Computed values

| Formula | Space group | Theory | Result |
|---|---|---|---|
| Sc4Pt2AgGa | R-3m, #166 | DFT (r2SCAN) | E_hull 33 meV atom⁻¹; cohesive energy 5.05 eV per atom; electronic DOS g(EF) 0.56 per eV per atom; unrenormalised electronic heat capacity coefficient 10.48 mJ/(mol K²); density 8.43 g/cc; DFT+SOC formation energy -0.894 eV per atom |
| BiNF3 | C2/c, #15 | r2SCAN+rVV10 | phonon entropy Sph(50 K) 27.5 J/(mol K); phonon entropy Sph(100 K) 64.0 J/(mol K); phonon entropy Sph(200 K) 122.0 J/(mol K); phonon entropy Sph(298 K) 163.5 J/(mol K); phonon entropy Sph(600 K) 243.0 J/(mol K); phonon entropy Sph(1000 K) 304.0 J/(mol K) |
| NbVAu | Cm, #8 | DFT (r2SCAN) | E_hull 72 meV atom⁻¹; cohesive energy 4.93 eV per atom; electronic DOS g(EF) 0.72 per eV per atom; unrenormalised electronic heat capacity coefficient 5.10 mJ/(mol K²); density 11.58 g/cc; DFT+SOC formation energy -0.123 eV per atom |
| NbWMo6 | P4/mmm | DFT (r2SCAN) | E_hull 5 meV atom⁻¹; cohesive energy 6.07 eV per atom; electronic DOS g(EF) 0.41 per eV per atom; unrenormalised electronic heat capacity coefficient 7.76 mJ/(mol K²); density 11.11 g/cc; DFT+SOC formation energy -0.046 eV per atom |